First-principles data

orthorhombic Mn₂Al₃Ga₃ in No. 21 by BLYP (remark: another spin order may be lower) => total spin moment per formula unit 3.95 μB
BaMo2O6 in P-31m by vdW-DF-C09 (remark: another spin order may be lower) => total spin moment 1.68 μB per formula unit